r²SCAN+SOC run on 1T-PtS2, electron carriers (remark: The undoped crystal's own electrons and holes change the coefficient by 10 μV/K or more up to 10¹⁹ per cm³ at 900 K, and the second set's often at heavier doping and lower temperature too. Those values hang on the gap, and on giving electrons and holes the same relaxation time. r2SCAN usually makes a gap too narrow. HSE06 gives these bands a gap of 1.30 eV) finished: thermoelectric power at 900 K and a carrier density of 1e+18 cm⁻³ = -284 μV/K, thermoelectric power at 900 K and a carrier density of 1e+19 cm⁻³ = -532 μV/K, thermoelectric power at 900 K and a carrier density of 1e+20 cm⁻³ = -383 μV/K, thermoelectric power at 900 K and a carrier density of 1e+21 cm⁻³ = -201 μV/K
r²SCAN+U run on ScTi2VO6 (space group P1, no. 1) finished: 44 component of the elastic stiffness tensor in Voigt notation = 88.3 GPa, 55 component of the elastic stiffness tensor in Voigt notation = 90.4 GPa, 66 component of the elastic stiffness tensor in Voigt notation = 70.8 GPa, 14 component of the elastic stiffness tensor in Voigt notation = 8.5 GPa, 15 component of the elastic stiffness tensor in Voigt notation = 8.1 GPa, 16 component of the elastic stiffness tensor in Voigt notation = -8.0 GPa
DFT (PBEsol) run on Cd6Se5Te (space group P3m1, no. 156) finished: cell volume per atom = 29.1 Å³ per atom
HSE06 hybrid DFT run on Y4Pt4Ga (space group C2/m, no. 12) finished: density of states N(E) averaged over approximately EF ± 0.2 eV = 0.432 states/eV per atom
r²SCAN+rVV10 run on La6Os2PtBr3 (space group C2/m, no. 12) finished: unscreened intraband plasma energy = 2.56 eV, minimum unscreened plasma energy over polarizations = 0.85 eV, lowest plasmon energy = 10.81 eV, absorptance averaged over the solar spectrum in the opaque limit = 61 %, T_lum (film thickness 10 nm) = 44 %, hyperbolic spectral bandwidth Δ(ħω) = 0.05 eV
r²SCAN+SOC run on ordered In0.2Ga0.8As0.2Sb0.8 (space group R3m, no. 160), neutral Ga self-interstitial, 30-atom cell, from the pure elements (remark: doubtful: it includes the strain energy of another functional's geometry) finished: defect formation energy = 1.99 eV
r²SCAN with HSE06 band edges run on Ba3Ca2Si2N6 (space group C2/c), Si vacancy, in the growth that favours it most finished: formation energy at the VBM for charge state -3 = 10.14 eV, formation energy at the VBM for charge state -4 = 12.13 eV
r2SCAN meta-GGA run on ZnRh2O5 (space group Cc) (remark: the magnetic order is undecided) finished: maximum local magnetic moment = 0.40 μB, magnetization = 0.25 T, absolute DOS spin polarization at EF = 16 %, magnetic energy difference ΔE = E_other − EFM (lowest-energy other order) = 2 meV per magnetic atom
HSE06 hybrid DFT run on hexagonal La2O3, H interstitial defect adjacent to a Hf-on-La substitution finished: defect magnetic moment μ in the q = +2 state = 0 μB, defect magnetic moment μ in the q = 0 state = 0 μB
PET-OMat-S (machine-learned potential) run on ordered NbAs0.25P0.75 (space group C2, no. 5), +1.5% biaxial strain in the (001) plane, other dimensions held finished: lowest zone-center optical phonon frequency (negative if imaginary) = 140.6 cm^-1
r²SCAN+rVV10 run on Hf2TaTe6 (space group C2/m) finished: ε′(633 nm) = 1.3, imaginary part of the dielectric function at 633 nm = 4.7
r2SCAN meta-GGA run on HfFeSi (space group P-62m, no. 189) finished: 11 component of the elastic stiffness tensor in Voigt notation = 271 GPa, 12 component of the elastic stiffness tensor in Voigt notation = 78.0 GPa, 13 component of the elastic stiffness tensor in Voigt notation = 120 GPa, 33 component of the elastic stiffness tensor in Voigt notation = 224 GPa, 44 component of the elastic stiffness tensor in Voigt notation = 147 GPa
rVV10 run on 1T-TaSe2 (space group P-3m1, no. 164), +2% uniaxial strain along [1-100], other dimensions held finished: lowest zone-center optical phonon frequency (negative if imaginary) = 134.1 cm^-1
r2SCAN meta-GGA run on TiMn3Rh4 (space group P4/mmm, no. 123) finished: Bader partial charge averaged over Ti sites = 1.53 e, Bader partial charge averaged over Mn sites = 0.79 e, Bader partial charge averaged over Rh sites = -0.98 e
HSE06+D3(BJ) run on As (space group P-3m1, no. 164), nanosheet, 2 layers finished: calculated bandgap energy = 1.52 eV [experimental value: bulk As (amorphous): band gap 1.18 eV (300 K)]
r2SCAN meta-GGA run on ordered LaCuSb0.5P0.5 (space group P-6m2, no. 187), on the lattice of La2Pt2SbP finished: average nearest-neighbor distance = 2.774 Å, ⟨dNN⟩ (Cu site, 3-fold coordination) = 2.548 Å
SevenNet-0 (machine-learned potential) run on Zr4InSiC2 (space group P-6m2, no. 187) finished: lowest zone-center optical phonon frequency (negative if imaginary) = 61.43 cm^-1
r²SCAN+SOC run on Sc2Te3 (space group Fddd, no. 70), holes (remark: The undoped crystal's own electrons and holes change the coefficient by 10 μV/K or more up to 10¹⁹ per cm³ at 300 K, up to 10²⁰ at 600 K and up to 10²⁰ at 900 K, and the second set's often at heavier doping and lower temperature too. Those values, of which some even have their sign reversed, hang on the overlap, and on giving electrons and holes the same relaxation time. r2SCAN can close a real gap. HSE06 gives these bands a gap of 0.26 eV) finished: thermoelectric power at 900 K and a carrier density of 1e+18 cm⁻³ = -12 μV/K, thermoelectric power at 900 K and a carrier density of 1e+19 cm⁻³ = -3 μV/K, thermoelectric power at 900 K and a carrier density of 1e+20 cm⁻³ = 67 μV/K
r2SCAN meta-GGA run on WFe14Al (space group P4/mmm, no. 123) finished: net magnetic moment μ = 2.13 Bohr magnetons per atom
r2SCAN meta-GGA run on NH4YbCl3 (space group R3, no. 146) finished: hull distance = 24 meV atom⁻¹, cohesion energy = 3.53 eV/atom, density ρ = 3.19 g/cc, formation energy per atom including spin-orbit coupling = -1.292 eV/atom
r²SCAN+SOC run on Sr3Ga2O6 (space group I4/mmm, no. 139) finished: ratio of electrical conductivity to relaxation time at 900 K without doping = 0.00010 ×10¹⁸ per Ω m s
r2SCAN meta-GGA run on Ag3IrBr2F6 (space group C2/m, no. 12) finished: electric field gradient (EFG) Vzz at bromine nuclei = 20.0 ×10²¹ V/m², asymmetry parameter η of the Br EFG tensor = 0.60, Br quadrupolar coupling constant CQ (absolute value) = 149 MHz, maximum bromine nuclear quadrupole resonance (NQR) frequency = 79.0 MHz
DFT-LDA run on Ca2SnTe3 (space group Immm, no. 71) finished: lowest zone-center optical phonon frequency (negative if imaginary) = 52.81 cm^-1
r2SCAN meta-GGA run on NpB4 (space group P4/mbm, no. 127) finished: net magnetic moment μ = 0.00 Bohr magnetons per atom
r²SCAN+U run on TiVO4 (space group I41md) finished: highest zone-centre vibrational wavenumber excluding the longitudinal-optical (LO) shift = 819 cm^-1, ratio of strongest-line to total infrared intensity (I_max/I_tot) = 47 %, integrated molar absorption coefficient of the strongest IR line = 7351 km/mol per formula unit, volume-normalized sum of all IR mode intensities = 258.95 km/mol per Å³
r2SCAN meta-GGA run on Y3Cu4Si4 (space group Immm, no. 71) (remark: without LO-TO splitting) finished: maximum zone-center phonon frequency (no LO-TO splitting) = 402 cm^-1
r2SCAN meta-GGA run on HfW3Fe8 (space group P3m1) finished: product of resistivity and electron mean free path along the least favourable axis = 23.9 ×10⁻¹⁶ Ω m², spin polarization P of the electric current = -31 %
r²SCAN+rVV10 run on LuZnAsO (space group R-3m, no. 166) finished: formation energy per atom = -1.98 eV/atom
HSEsol run on SrHgS2 (space group C2/m, no. 12) finished: formation energy per atom = -1.26 eV/atom
HSE06+SOC run on RhAsS (space group Pca21, no. 29), holes finished: thermoelectric power at 600 K and a carrier density of 1e+18 cm⁻³ = 682 μV/K, thermoelectric power at 600 K and a carrier density of 1e+19 cm⁻³ = 484 μV/K, thermoelectric power at 600 K and a carrier density of 1e+20 cm⁻³ = 289 μV/K, thermoelectric power at 600 K and a carrier density of 1e+21 cm⁻³ = 119 μV/K
HSE06 hybrid DFT run on ZrTaV2Ge2 (space group P4mm) finished: density of states N(E) averaged over approximately EF ± 0.4 eV = 0.323 states/eV per atom
r2SCAN meta-GGA run on NdAuAs2 (space group Pnma, no. 62) finished: interband imaginary permittivity ε″ at 0.5 eV = 13, interband imaginary permittivity ε″ at 0.75 eV = 19, interband imaginary permittivity ε″ at 1 eV = 13, interband imaginary permittivity ε″ at 1.25 eV = 17, interband imaginary permittivity ε″ at 1.5 eV = 19, interband imaginary permittivity ε″ at 2 eV = 20